First-principles data

formula	space group	system	method	remark	heat of formation [eV/atom]
Al$_{3}$Ba$_{4}$Ge$_{5}$	#187	-	r²SCAN	-	-0.57
Mo$_{14}$VTa	#65	-	r²SCAN	-	-0.06
Cu$_{2}$LaCaSi$_{2}$	#164	-	r²SCAN	-	-0.56
Ga$_{3}$Pt$_{2}$PdSc$_{3}$	#189	-	r²SCAN	-	-1.08
TiPbGeO$_{5}$	#15	-	GGA-PBEsol	-	-2.16
Y$_{0.5}$Sc$_{0.5}$S	#225	random mixed crystal	r²SCAN	-	-2.16
Ge$_{2}$MgS$_{2}$Te	#156	-	HSE	-	-0.46
FeCdK$_{2}$Cl$_{6}$	#2	-	r2SCAN+U+rVV10	-	-1.68
full-Heusler SnHfNi$_{2}$	#225	-	r²SCAN	-	-0.47
Sc$_{5}$GeTe$_{5}$	#12	-	r2SCAN+rVV10	-	-1.35
Y2Ni2Au	Cmmm	-	r²SCAN	-	-0.62
CrTa2O6	P21/c	-	r2SCAN+U	-	-2.91
CuPSe	#31	-	HSE	-	0.05
Fe$_{2}$KIO$_{6}$	#146	-	HSE	-	-1.17
MoVC$_{2}$	#160	-	r2SCAN+SOC	-	-0.37
Mn$_{2}$Ac$_{2}$S$_{5}$	#12	-	r²SCAN	-	-1.90
orthorhombic Cu$_{3}$Ge	-	-	HSE	-	-0.04
In$_{2}$CsTe$_{4}$	#2	-	r2SCAN+rVV10	-	-0.62
YAu2Sn	Fm-3m	-	r²SCAN	-	-0.70
AuY$_{11}$F$_{36}$	#1	-	r²SCAN	-	-4.15
C$_{2}$P$_{4}$O$_{4}$Se$_{3}$	#15	-	optPBE-vdW	doubtful: it includes the strain energy of another functional's geometry	-0.59
Cd$_{2}$Zn$_{2}$SSe$_{2}$Te	#8	-	r²SCAN	-	-0.73
Nb$_{2}$Ta$_{3}$Te$_{4}$	#8	-	DFT-LDA	doubtful: it includes the strain energy of another functional's geometry	-0.27
Ti0.95Hf0.05O2	Pbca	random alloy	r²SCAN	-	-3.34
RuSiSe	#31	-	r²SCAN	-	-0.42
In$_{3}$Al$_{3}$SbAs$_{5}$	#8	-	BEEF-vdW	-	-0.13
W$_{3}$Ti	#225	-	PET-OMAD-S (machine-learned potential)	-	-0.06
MoNb$_{4}$Ti	#164	-	r²SCAN	-	0.00
Cd$_{3}$Bi$_{2}$OF$_{10}$	#1	-	r2SCAN+rVV10	-	-2.44
LaBaSbTe	#123	-	r²SCAN	-	-1.72
Na2In3Ge	P3m1	-	r²SCAN	-	-0.20
PdZr$_{3}$	#223	-	HSE	doubtful: it includes the strain energy of another functional's geometry	-0.32